DFT results

| Crystal | Space group | Method | Conventional cell volume (hexagonal axes, 27 atoms) [Å³] |
|---|---|---|---|
| rhombohedral H₂Sr | R3̄m, #166 | HSEsol | 422.3 |